Simulation summary

KNb$_{3}$O$_{9}$Rb$_{2}$ (P3m1) / DFT (LDA) / conventional cell volume (Z = 1): 191.6 Å³ / volume per atom: 12.77 Å³
AlGa$_{3}$In$_{3}$P$_{7}$ (R3m) / DFT (PBE) / conventional cell volume (hexagonal axes): 974.2 Å³ / number of formula units Z: 3
Sn3Ge8Pb (P3m1) / DFT (PBEsol) / conventional cell volume: 325.3 Å³ / number of atoms in the cell: 12
IrPt (R-3m) / DFT (r2SCAN) / conventional cell volume (hexagonal axes): 88.36 Å³ / number of formula units Z: 3
PtScZn$_{3}$ (Pm-3m) / DFT (r2SCAN) / conventional cell volume: 240.3 Å³ / number of formula units Z: 3 / volume per atom: 16.02 Å³
AsCa$_{3}$Sb (R-3) / r2SCAN+rVV10 / conventional cell volume (hexagonal axes, 30 atoms): 1012 Å³
C4H6S4 (P21/c) / r2SCAN+rVV10 / conventional cell volume: 349.9 Å³ / number of atoms in the cell: 28
GaIr$_{2}$Sc (Fm-3m) / SCAN+rVV10 / conventional cell volume: 233.0 Å³ / number of atoms in the cell: 16
CCaF$_{4}$Sm$_{2}$ (R-3m) / DFT (r2SCAN) / conventional cell volume (hexagonal axes): 360.7 Å³ / number of atoms in the cell: 24
AgLiSc$_{2}$Se$_{3}$Te (P1) / vdW-DF-cx / conventional cell volume (8 atoms): 226.0 Å³
InAl3P4 (Amm2) / GFN1-xTB (tight binding) / conventional cell volume: 363.4 Å³ / number of formula units Z: 2
Ga$_{3}$InP$_{4}$ (Pmm2) / DFT (LDA) / conventional cell volume: 169.0 Å³ / number of formula units Z: 1
WC (Fm-3m) / PET-MAD-S 1.6 (machine-learned potential) / conventional cell volume: 82.74 Å³ / number of formula units Z: 4 / volume per atom: 10.34 Å³
Ge$_{2}$La$_{2}$Mn$_{2}$N (C2/m) / DFT (r2SCAN) / conventional cell volume (14 atoms): 274.3 Å³
TiAs (titanium arsenide) (P6$_{3}$/mmc) / DFT (r2SCAN) / conventional cell volume: 138.2 Å³ / number of atoms in the cell: 8
BrPZn$_{2}$ (P3m1) / DFT (r2SCAN) / conventional cell volume: 96.06 Å³ / number of formula units Z: 1
Cu2MgSiTe4 (I-4) / DFT (PBEsol) / conventional cell volume (16 atoms): 435.2 Å³
C$_{2}$GeSi (Cm) / DFT (LDA) / conventional cell volume: 262.2 Å³ / number of formula units Z: 6
CrFe$_{2}$LiO$_{8}$V$_{2}$ (Cm) / r2SCAN+U / conventional cell volume (28 atoms): 291.2 Å³
C$_{12}$H$_{12}$F$_{8}$I$_{2}$N$_{2}$ (P2$_{1}$/c) / r2SCAN+rVV10 / conventional cell volume: 823.0 Å³ / number of atoms in the cell: 72
RhO$_{2}$ (rhodium dioxide) (P4$_{2}$/mnm) / BLYP / conventional cell volume (6 atoms): 66.34 Å³
La$_{2}$MgY (I-4m2) / PET-MAD-S 1.6 (machine-learned potential) / conventional cell volume (Z = 2): 255.1 Å³
S$_{4}$Se$_{2}$Ta$_{2}$W (P3m1) / r2SCAN+rVV10 / conventional cell volume (Z = 1): 184.9 Å³
CdGeIn (F-43m) / DFT (PBE) / conventional cell volume (12 atoms): 312.8 Å³
ZrGeTe4 (Cmc21) / rev-vdW-DF2 / conventional cell volume: 710.2 Å³ / number of formula units Z: 4 / volume per atom: 29.59 Å³
In9Al2GaTe3Se9 (P31m) / PBE+D3(BJ) / conventional cell volume: 716.1 Å³ / number of atoms in the cell: 24
KLiSe (P4/nmm) / DFT (PBEsol) / conventional cell volume: 142.8 Å³ / number of atoms in the cell: 6 / volume per atom: 23.80 Å³
Co$_{3}$Ti$_{7}$ (P6$_{3}$mc) / DFT (r2SCAN) / conventional cell volume (20 atoms): 303.6 Å³
Ru$_{2}$Sc$_{3}$Zn$_{4}$ (C2/m) / DFT (r2SCAN) / conventional cell volume: 298.2 Å³ / number of atoms in the cell: 18 / volume per atom: 16.57 Å³
AgBaPtSr (Pmmn) / DFT (PBE) / conventional cell volume: 253.4 Å³ / number of formula units Z: 2
hexagonal GaInO$_{3}$ / r2SCAN+D3(BJ) / conventional cell volume (Z = 2): 114.9 Å³ / volume per atom: 11.49 Å³
AlGeY (Cmcm) / DFT (PBEsol) / conventional cell volume: 238.0 Å³ / number of formula units Z: 4